Computed values

Task: estimate the r²SCAN+SOC result for MgGa2SnAs4 (I-42m) (remark: The undoped crystal's own electrons and holes change the coefficient by 10 μV/K or more up to 10¹⁸ per cm³ at 900 K, and the second set's often at heavier doping and lower temperature too. Those values hang on the gap, and on giving electrons and holes the same relaxation time. r2SCAN usually makes a gap too narrow. HSE06 gives these bands a gap of 1.10 eV).
Answer: undoped conductivity over relaxation time (a, 600 K) 0.0022 ×10¹⁸ per Ω m s, undoped conductivity over relaxation time (a, 900 K) 0.048 ×10¹⁸ per Ω m s, undoped conductivity over relaxation time (c, 600 K) 0.0022 ×10¹⁸ per Ω m s and undoped conductivity over relaxation time (c, 900 K) 0.045 ×10¹⁸ per Ω m s

Q: What does r2SCAN give for P substituting for O (site 5 of 8) in BaHf2O5 (C2/m) (1 in 30)?
A: The net spin moment of the cell is 1 μB and the largest spin moment on one atom is 0.501 μB.

Task: estimate the HSE06+SOC result for free holes in ZnAu2(CN)8·8H2O (P-1) (remark: The holes are so heavy that they may hop rather than move in bands, which the calculation assumes).
Answer: highest power factor over relaxation time (300 K) 1.5 ×10¹⁰ W/(m K² s), highest power factor over relaxation time (600 K) 0.91 ×10¹⁰ W/(m K² s) and highest power factor over relaxation time (900 K) 0.67 ×10¹⁰ W/(m K² s)

Q: What does r2SCAN give for Y4Zn2InAl (R-3m)?
A: The plasma frequency is 2.62 eV, the rms Fermi velocity is 3.28 ×10⁵ m/s, the resistivity times mean free path is 27.5 ×10⁻¹⁶ Ω m², the lowest plasma frequency is 2.34 eV, the highest plasma frequency is 2.75 eV and the resistivity times mean free path along best axis is 24.8 ×10⁻¹⁶ Ω m².

Task: estimate the r2SCAN result for Li2Rb2GeO4 (P-1).
Answer: electron Frohlich coupling 3.32, electron polaron binding 135 meV, electron polaron mass 0.90 m_e, hole Frohlich coupling 11.9 and mean longitudinal polar phonon 39 meV

Q: What does r2SCAN give for Pt2SrB2C (I4/mmm)?
A: The mean Bader charge (Sr) is 1.45 e, the mean Bader charge (Pt) is -0.55 e, the mean Bader charge (B) is 1.01 e and the mean Bader charge (C) is -2.38 e.

Q: What does r2SCAN give for AuAgCs2H6 (I4/mmm)?
A: The field gradient Vzz (Cs) is 0.87 ×10²¹ V/m², the field gradient's asymmetry (Cs) is 0.00, the quadrupole coupling size (Cs) is 0.072 MHz, the highest NQR line (Cs) is 0.015 MHz, the field gradient Vzz (Ag) is -38.2 ×10²¹ V/m² and the field gradient's asymmetry (Ag) is 0.00.

Q: What does r²SCAN+U give for Ba2NiF6 (I4/mmm)?
A: The elastic constant (C11) is 140 GPa, the elastic constant (C12) is 34.9 GPa, the elastic constant (C13) is 47.9 GPa, the elastic constant (C33) is 88.9 GPa, the elastic constant (C44) is 34.7 GPa and the elastic constant (C66) is 28.1 GPa.